Calculations on Ag2As2Se5 (space group C2/m, no. 12) with r2SCAN+rVV10 (remark: metallic, and in good metals electrons carry most of the heat) yield a bulk over shear modulus of 2.31, a longitudinal sound speed of 2.77 km/s, a transverse sound speed of 1.45 km/s, a mean sound speed of 1.62 km/s, a Debye temperature of 164 K and a minimum lattice thermal conductivity of 0.36 W/(m K). With r²SCAN, we obtain for Pd4Pt2Cu3 (space group C2/m, no. 12) (remark: metallic, and in good metals electrons carry most of the heat) a bulk over shear modulus of 4.29, a longitudinal sound speed of 4.34 km/s, a transverse sound speed of 1.83 km/s, a mean sound speed of 2.07 km/s, a Debye temperature of 256 K and a minimum lattice thermal conductivity of 0.77 W/(m K). Calculations on Y6SiTe5 (space group C2/m, no. 12) with r2SCAN+rVV10 (remark: metallic, and in good metals electrons carry most of the heat) yield a bulk over shear modulus of 1.80, a longitudinal sound speed of 4.39 km/s, a transverse sound speed of 2.48 km/s, a mean sound speed of 2.75 km/s, a Debye temperature of 269 K and a minimum lattice thermal conductivity of 0.56 W/(m K). With r²SCAN, we obtain for Y3AgAl3Sn2 (space group P-62m) (remark: metallic, and in good metals electrons carry most of the heat) a bulk over shear modulus of 1.88, a longitudinal sound speed of 4.82 km/s, a transverse sound speed of 2.69 km/s, a mean sound speed of 3.00 km/s, a Debye temperature of 316 K and a minimum lattice thermal conductivity of 0.71 W/(m K). Calculations on Mg3AgIn2 (space group P4/mmm, no. 123) with r²SCAN (remark: metallic, and in good metals electrons carry most of the heat) yield a bulk over shear modulus of 5.26, a longitudinal sound speed of 3.49 km/s, a transverse sound speed of 1.36 km/s, a mean sound speed of 1.54 km/s, a Debye temperature of 166 K and a minimum lattice thermal conductivity of 0.45 W/(m K). Calculations on yttrium trihydride (space group P-3c1, no. 165) with r²SCAN yield a bulk over shear modulus of 1.42, a longitudinal sound speed of 6.31 km/s, a transverse sound speed of 3.81 km/s, a mean sound speed of 4.21 km/s, a Debye temperature of 590 K and a minimum lattice thermal conductivity of 1.7 W/(m K). Calculations on V3CrAl (space group C2/m) with r²SCAN (remark: metallic, and in good metals electrons carry most of the heat) yield a bulk over shear modulus of 1.91, a longitudinal sound speed of 6.22 km/s, a transverse sound speed of 3.45 km/s, a mean sound speed of 3.85 km/s, a Debye temperature of 478 K and a minimum lattice thermal conductivity of 1.3 W/(m K). Calculations on ScCuIn2 (space group Cmcm, no. 63) with r²SCAN (remark: metallic, and in good metals electrons carry most of the heat) yield a bulk over shear modulus of 2.05, a longitudinal sound speed of 4.44 km/s, a transverse sound speed of 2.41 km/s, a mean sound speed of 2.69 km/s, a Debye temperature of 297 K and a minimum lattice thermal conductivity of 0.71 W/(m K). With r2SCAN+rVV10, we obtain for C2H8Li2N10O3 (space group P-1, no. 2) a bulk over shear modulus of 2.51, a longitudinal sound speed of 5.22 km/s, a transverse sound speed of 2.67 km/s, a mean sound speed of 2.99 km/s, a Debye temperature of 428 K and a minimum lattice thermal conductivity of 1.4 W/(m K). Calculations on La2Pt2Ag (space group P4/mbm) with r²SCAN (remark: metallic, and in good metals electrons carry most of the heat) yield a bulk over shear modulus of 3.59, a longitudinal sound speed of 3.32 km/s, a transverse sound speed of 1.50 km/s, a mean sound speed of 1.69 km/s, a Debye temperature of 174 K and a minimum lattice thermal conductivity of 0.42 W/(m K). With r²SCAN, we obtain for Y3Fe2Si3 (space group Cmcm, no. 63) (remark: metallic, and in good metals electrons carry most of the heat) a bulk over shear modulus of 1.35, a longitudinal sound speed of 6.02 km/s, a transverse sound speed of 3.67 km/s, a mean sound speed of 4.06 km/s, a Debye temperature of 454 K and a minimum lattice thermal conductivity of 1.0 W/(m K). With r2SCAN+rVV10, we obtain for calcium perrhenate (space group P-3m1, no. 164) a bulk over shear modulus of 1.61, a longitudinal sound speed of 3.14 km/s, a transverse sound speed of 1.83 km/s, a mean sound speed of 2.03 km/s, a Debye temperature of 243 K and a minimum lattice thermal conductivity of 0.61 W/(m K). Calculations on monoclinic zinc orthoborate with r²SCAN yield a bulk over shear modulus of 3.13, a longitudinal sound speed of 5.73 km/s, a transverse sound speed of 2.71 km/s, a mean sound speed of 3.05 km/s, a Debye temperature of 407 K and a minimum lattice thermal conductivity of 1.2 W/(m K). With r²SCAN, we obtain for CaPdSi2 (space group Cmcm, no. 63) (remark: metallic, and in good metals electrons carry most of the heat) a bulk over shear modulus of 2.32, a longitudinal sound speed of 5.76 km/s, a transverse sound speed of 3.02 km/s, a mean sound speed of 3.37 km/s, a Debye temperature of 379 K and a minimum lattice thermal conductivity of 0.94 W/(m K). Calculations on LuRhGe (space group Pnma, no. 62) with r²SCAN (remark: metallic, and in good metals electrons carry most of the heat) yield a bulk over shear modulus of 2.13, a longitudinal sound speed of 4.54 km/s, a transverse sound speed of 2.44 km/s, a mean sound speed of 2.73 km/s, a Debye temperature of 311 K and a minimum lattice thermal conductivity of 0.77 W/(m K). With r²SCAN, we obtain for CaLaPd4Ga2 (space group P-6m2, no. 187) (remark: metallic, and in good metals electrons carry most of the heat) a bulk over shear modulus of 2.57, a longitudinal sound speed of 3.87 km/s, a transverse sound speed of 1.96 km/s, a mean sound speed of 2.20 km/s, a Debye temperature of 241 K and a minimum lattice thermal conductivity of 0.59 W/(m K).